Simulation summary

## orthorhombic AuBaLaSe₂Te (Cmcm), p-type transport
r²SCAN with spin–orbit coupling results
Seebeck coefficient at 900 K and a carrier concentration of 1e+18 cm⁻³: 637 uV/K
Seebeck coefficient at 900 K and a carrier concentration of 1e+19 cm⁻³: 441 uV/K
Seebeck coefficient at 900 K and a carrier concentration of 1e+20 cm⁻³: 248 uV/K
Seebeck coefficient at 900 K and a carrier concentration of 1e+21 cm⁻³: 92 uV/K

## Pnma NdBO3(011) on C2/m Ga2O3(100)
r²SCAN+rVV10 results
ideal work of separation: 0.931 J/m²
d_min (film–substrate): 1.96 Å
interface dipole: -1.59 eV

## orthorhombic Ba₂MnTe₅Zr (Cmc2₁)
r²SCAN+rVV10 results
elastic constant C11: 69.1 GPa
elastic constant C12: 22.0 GPa
elastic constant C13: 27.9 GPa
elastic constant C22: 41.4 GPa
elastic constant C23: 23.9 GPa
elastic constant C33: 47.1 GPa

## hexagonal LuP₃Zn₃ (P6₃/mmc)
r2SCAN results
occupied P 3p band centre relative to the VBM: -3.30 eV

## orthorhombic Hf₂Pt₆Sc₃Ta (Cmmm)
HSE06 results
formation energy: -1.1 eV/atom

## tetragonal B₂Ru₅SbSc₂ (P4/mbm), Sb-121 Moessbauer spectrometry
r2SCAN results
antimony isomer shift referenced to InSb: 3.48 mm/s
Sb Mössbauer quadrupole coupling constant e²qQ: -7.46 mm/s
electric field gradient Vzz at Sb: 17.0 ×10²¹ V/m²
EFG asymmetry (Sb): 0.00

## triclinic C₁₅H₁₂BF₄N₃O (P-1)
r²SCAN+rVV10 results
electric field gradient Vzz at B: 0.25 ×10²¹ V/m²
EFG asymmetry (B): 0.20
magnitude of e²qQ/h at the B site: 0.250 MHz
position of the highest-frequency peak in the boron NQR spectrum: 0.126 MHz
electric field gradient Vzz at O: -12.9 ×10²¹ V/m²
EFG asymmetry (O): 0.67

## rhombohedral Cu₃MgSiZn (R3m)
r2SCAN results
cell volume per atom: 13 A^3/atom

## orthorhombic Nb₆RhTi (Cmmm)
r2SCAN results
mean atoms-in-molecules (AIM) basin volume for Ti: 11.6 Å3
mean atoms-in-molecules (AIM) basin volume for Nb: 17.4 Å3
mean atoms-in-molecules (AIM) basin volume for Rh: 21.3 Å3

## tetragonal AlAs₄Sn₂Zn (I-42m)
r²SCAN+rVV10 results
Zn 3d PDOS at EF (states/eV/Zn atom): 0.006
Al 3p PDOS at EF (states/eV/Al atom): 0.13
Sn 5s PDOS at EF (states/eV/Sn atom): 0.26
Sn 5p PDOS at EF (states/eV/Sn atom): 0.22
As 4s PDOS at EF (states/eV/As atom): 0.058
As 4p PDOS at EF (states/eV/As atom): 0.23

## orthorhombic O₅RuSr₂Zn (Cmc2₁)
r2SCAN results
formation energy: -2.1 eV/atom

## tetragonal ruthenium monosilicide (P4/nmm)
r²SCAN+rVV10 results
crystallographic density Dx: 8.21 g/cc
E_compound − E_competing phases: 179 meV/atom
cohesive energy per atom: 6.24 eV/atom
density of states at the Fermi energy: 0.45 per eV per atom
experiment: RuSi (FeSi type, P213): density 8.25 g/cm³